Computed values

DFT-PBEsol run on Sc2In2S (R-3m) finished: lowest optical-branch frequency at the BZ center (negative for an imaginary mode) = 47.65 cm⁻¹
DFT-PBEsol run on Ag4S3O3 (P1) finished: lowest optical-branch frequency at the BZ center (negative for an imaginary mode) = 73.90 cm⁻¹
SevenNet-0 (machine-learned potential) run on LiCuSc₂Te₄ (No. 121) finished: lowest optical-branch frequency at the BZ center (negative for an imaginary mode) = 38.30 cm⁻¹
DFT-PBEsol run on In2Ga3NAs4 (R3m) finished: lowest optical-branch frequency at the BZ center (negative for an imaginary mode) = 34.56 cm⁻¹
PET-OMat-S (machine-learned potential) run on Ti₅Ta (No. 65) finished: lowest optical-branch frequency at the BZ center (negative for an imaginary mode) = -95.18 cm⁻¹
DFT-r2SCAN run on In₄N₂PSb (No. 156), (0001) in-plane biaxial strain of -3% finished: lowest optical-branch frequency at the BZ center (negative for an imaginary mode) = 23.10 cm⁻¹
DFT-r2SCAN run on Mn2Fe2Ni (I4mm), -0.5% uniaxial strain along [001] finished: lowest optical-branch frequency at the BZ center (negative for an imaginary mode) = 106.4 cm⁻¹
r²SCAN+D3(BJ) run on Ti₃S₃Se₂Te (No. 146) finished: lowest optical-branch frequency at the BZ center (negative for an imaginary mode) = 102.8 cm⁻¹
PET-OMat-S (machine-learned potential) run on MgZn₂WN₄ (No. 121) finished: lowest optical-branch frequency at the BZ center (negative for an imaginary mode) = 148.8 cm⁻¹
DFT-PBEsol run on BaMgBiH (P4/nmm) finished: lowest optical-branch frequency at the BZ center (negative for an imaginary mode) = 58.84 cm⁻¹
DFT-r2SCAN run on Ga2Al3PSb4 (R3m), +4.5% shear strain between [0001] and [11-20] finished: lowest optical-branch frequency at the BZ center (negative for an imaginary mode) = 37.72 cm⁻¹
SevenNet-l3i5 (machine-learned potential) run on YCuNiB₂C (No. 119) finished: lowest optical-branch frequency at the BZ center (negative for an imaginary mode) = 101.6 cm⁻¹
DFT-r2SCAN run on Nb4Pt (Fmmm), on the lattice of Nb4Ni finished: lowest optical-branch frequency at the BZ center (negative for an imaginary mode) = 54.73 cm⁻¹
DFT-r2SCAN run on Cs₂H₂SSe (No. 6) finished: lowest optical-branch frequency at the BZ center (negative for an imaginary mode) = 21.16 cm⁻¹, direction-averaged optical dielectric constant = 2.764, long-wavelength index of refraction (isotropic average) = 1.663
HSE06+D3 run on SiAsS (P-1) finished: lowest optical-branch frequency at the BZ center (negative for an imaginary mode) = 114.4 cm⁻¹
HSEsol run on scandium niobate (No. 36), (001) in-plane biaxial strain of +0.8% finished: lowest optical-branch frequency at the BZ center (negative for an imaginary mode) = 11.05 cm⁻¹
r²SCAN+rVV10 run on ruthenium(III) bromide (No. 12) finished: lowest optical-branch frequency at the BZ center (negative for an imaginary mode) = 66.27 cm⁻¹
PET-MAD-S 1.6 (machine-learned potential) run on In₅GaP₆ (No. 157) finished: lowest optical-branch frequency at the BZ center (negative for an imaginary mode) = 59.41 cm⁻¹, mean phonon thermal conductivity κph at a temperature of 300 K = 40.69 W m-1 K-1, lattice thermal conductivity perpendicular to the c axis at 300 K = 40.52 W m-1 K-1, κL along the c axis at 300 K = 41.02 W m-1 K-1, isotopically pure lattice thermal conductivity κ_pure at 300 K, averaged over x, y and z = 41.09 W m-1 K-1
MACE-MPA-0 (machine-learned potential) run on BaPd (No. 194) finished: lowest optical-branch frequency at the BZ center (negative for an imaginary mode) = 49.60 cm⁻¹
DFT-r2SCAN run on CsIrS₂ (No. 164) finished: lowest optical-branch frequency at the BZ center (negative for an imaginary mode) = 56.17 cm⁻¹, direction-averaged optical dielectric constant = 8.041, long-wavelength index of refraction (isotropic average) = 2.836
PET-OMat-S (machine-learned potential) run on ScTiAu2 (P4/mmm) finished: lowest optical-branch frequency at the BZ center (negative for an imaginary mode) = 57.19 cm⁻¹
rVV10 run on carbon disulfide (No. 64), under 3 GPa finished: lowest optical-branch frequency at the BZ center (negative for an imaginary mode) = 66.02 cm⁻¹
PET-OMat-S (machine-learned potential) run on Nb₃Co₃Cu₄ (No. 156) finished: lowest optical-branch frequency at the BZ center (negative for an imaginary mode) = 34.76 cm⁻¹
PET-OMat-S (machine-learned potential) run on ScZrIn (No. 194) finished: lowest optical-branch frequency at the BZ center (negative for an imaginary mode) = -32.38 cm⁻¹
HISS+SOC run on La₃CoSn (No. 221) finished: lowest optical-branch frequency at the BZ center (negative for an imaginary mode) = 70.26 cm⁻¹
SevenNet-0 (machine-learned potential) run on MnCo₄Pt (No. 10) finished: lowest optical-branch frequency at the BZ center (negative for an imaginary mode) = 60.66 cm⁻¹
DFT-PBEsol run on HfTiNbGa (P4mm) finished: lowest optical-branch frequency at the BZ center (negative for an imaginary mode) = 132.2 cm⁻¹
DFT-r2SCAN run on ordered Sn₀.₂₅Ge₀.₆₂₅Si₀.₁₂₅ (No. 156), [0001] axis strained uniaxially by -1.5% finished: lowest optical-branch frequency at the BZ center (negative for an imaginary mode) = 43.22 cm⁻¹
r²SCAN+D3(BJ)-ATM run on Au₂SiS₃ (No. 36) finished: lowest optical-branch frequency at the BZ center (negative for an imaginary mode) = 35.90 cm⁻¹, direction-averaged optical dielectric constant = 6.235, long-wavelength index of refraction (isotropic average) = 2.497
DFT-r2SCAN run on Sr₂BeAs₂ (No. 36), lattice fixed to that of Sr₂BeP₂ finished: lowest optical-branch frequency at the BZ center (negative for an imaginary mode) = 65.62 cm⁻¹
DFT-PBEsol run on PbZn₃Se₄ (No. 215), lattice fixed to that of PbZn₃S₄ finished: lowest optical-branch frequency at the BZ center (negative for an imaginary mode) = -29.93 cm⁻¹
DFT-PBEsol run on Cu₂HfP₂ (No. 164) finished: lowest optical-branch frequency at the BZ center (negative for an imaginary mode) = 114.4 cm⁻¹